Simulation summary

compound, symmetry, system, functional, remark, result
LiTbSe2, R-3m, "F on Se's site, in the growth that favours it most", r2SCAN with HSE06 band edges, further charges may be stable, "defect formation energy ΔH_D,q (q = +1, E_F = E_V) -1.20 eV; defect formation energy ΔH_D,q (q = 0, E_F = E_V) 1.09 eV"
orthorhombic Na2P3, "Fmmm, no. 69", -, r2SCAN, -, "m*_h,a 0.42 m₀; m*_h,b 0.50 m₀; m_h* along c 3.0 m₀"
pyrophyllite dehydroxylate (Al2Si4O11), -, -, DD-RSH-CAM, -, offset of the lowest direct gap above the band gap calculated with DD-RSH-CAM 0.00 eV
tetragonal HfGa, "I41/amd, no. 141", -, r2SCAN, -, B_0 134 GPa
tetragonal YRhPdSi2, "I-4m2, no. 119", -, r2SCAN, -, bare Drude plasma energy 4.05 eV; minimum Drude plasma frequency over polarization directions 3.23 eV; position of the lowest plasmon resonance 16.44 eV; plasmonic quality factor −ε_1/ε_2 at 633 nm 0.46; solar absorptance α_s (opaque) 41 %; luminous transmittance of a 10 nm thick film 35 %
rhombohedral Cr3SnS8, "R-3m, no. 166", -, "r2SCAN, from the optical spectrum", -, conduction-electron plasma energy 1.87 eV
Cu10Hg3Zn2Sn5S20, C2, "(001) surface, ending in Hg over S, Cu, S, Sn and S", r2SCAN, -, workfunction 5.6 eV
rock-salt YN, Fm-3m, "Ru substituting for Y, 6.25% Ru", PBEsol+DMFT, -, largest long-lived d-shell local moment in the paramagnetic state 0.793 Bohr magnetons; maximum equal-time d-shell moment 1.577 Bohr magnetons
monoclinic Mn2Pd4Pt3, "C2/m, no. 12", -, r2SCAN, -, N(E_F) 0.90 per eV per atom
Sc2Ni2Pb, Immm, -, HSE06, -, volume per atom 18 A^3/atom
hexagonal BN, -, "As hopping between interstitial positions, 1- charge state", HSE06, -, ΔE_m for migration in the (0 0 1) plane 0.24 eV
NiVO4, P2/c, at 1.5 GPa, r2SCAN, -, net magnetization 0.2 μB per atom
tetragonal ordered Ga0.5Al0.5P0.5Sb0.5, "P-4m2, no. 115", -, LDA, doubtful: it includes the strain energy of another functional's geometry, formation energy per atom -0.2 eV atom⁻¹
cubic Cu3Ta4O12, "Im-3, no. 204", -, r2SCAN, -, volume per atom 11 A^3/atom
orthorhombic Ca2Co4B4ON, "Cmmm, no. 65", -, PBEsol+DMFT, -, largest long-lived d-shell local moment in the paramagnetic state 0.184 Bohr magnetons; maximum equal-time d-shell moment 1.408 Bohr magnetons; QP mass enhancement 1.450
monoclinic AgZnGaTe3, "Cm, no. 8", -, r2SCAN+rVV10, -, number of 4d electrons per silver atom in filled states 9.9; occupied Ag 4d band center relative to the valence band maximum -4.15 eV; number of 3d electrons per zinc atom in filled states 10; occupied Zn 3d band center relative to the valence band maximum -7.51 eV; number of 4s electrons per gallium atom in filled states 1.2; occupied Ga 4s band center relative to the valence band maximum -7.64 eV
monoclinic Rb2CeY2S6, "C2/m, no. 12", -, r2SCAN+rVV10, -, energy above the convex hull 29 meV per atom; atomization energy per atom 5.14 eV atom⁻¹; density 3.48 g/cc
orthorhombic Na2PdCl5, "Cmcm, no. 63", -, r2SCAN+rVV10, -, luminous transmittance of a 10 nm thick film 81 %; bandwidth of hyperbolic dispersion 1.91 eV; absorptive part ε_2 of the interband dielectric function averaged from 800 to 2500 nm 0.21
SrP8N14, Cmcm, -, r2SCAN, -, r.m.s. amplitude of vibration of nitrogen parallel to the a axis at 298 K 0.074 Å; √⟨u_b²⟩ of N at 298 K 0.069 Å; rms displacement of N along c at 298 K 0.073 Å
Cu3MgCo4O12, Im-3, -, r2SCAN+U, -, volume-specific absorption cross-section σ_abs/V of a small sphere in H₂O (400–700 nm) 9.2 μm²/μm³; volume-specific absorption cross-section σ_abs/V of a small sphere in H₂O (700–1350 nm) 2.2 μm²/μm³
rhombohedral Ir4Ni, "R-3m, no. 166", (0001) plane strained biaxially by -1%, PBEsol, -, lowest optical phonon frequency at Γ (imaginary shown as negative) 69.47 cm^-1
orthorhombic Mn2RuSn, "Pmmn, no. 59", -, r2SCAN, -, max. atomic moment 3.75 Bohr magnetons; magnetic polarization J 0.00 T; absolute value of the spin polarization at E_F 0.00 %; energy advantage of parallel spin alignment over the best alternative arrangement -57 meV per magnetic atom
AgCu2VSe4, P-42m, -, PBEsol, -, polycrystalline shear modulus in the Voigt-Reuss-Hill approximation 17.59 GPa; Hill-averaged Young's modulus 45.18 GPa; elastic tensor component C11 72.42 GPa; elastic tensor component C12 18.63 GPa; elastic tensor component C13 17.30 GPa
B2Cl3I3, P-6, -, HSE06+D3, -, lattice parameter a 7.130 Å; unit-cell edge length c 7.147 Å; density 2.685 g/cc; average nearest-neighbor distance ⟨d_NN⟩ 1.922 Å; d_min(I–first shell) 2.110 Å; longest I–X distance (X = first-shell neighbor) 2.110 Å